Within HSE06 hybrid DFT, K3LaBi2S6 (space group C2/m) is found to have a calculated min. direct gap of 3.02 eV, a calculated band gap with SOC of 2.37 eV and a calculated SOC-corrected minimum direct gap of 2.37 eV.
Within r2SCAN meta-GGA, Sc3ZrIr4 (space group R-3m) is found to have a plasma frequency ωp of 4.93 eV, a root mean square (RMS) electron velocity on the Fermi surface of 6.13 ×10⁵ m/s, a λ × ρ0 of 13.6 ×10⁻¹⁶ Ω m², an ωp,min of 4.90 eV, a largest principal plasma frequency of 4.95 eV and a figure of merit ρλ along the optimal transport axis of 13.5 ×10⁻¹⁶ Ω m².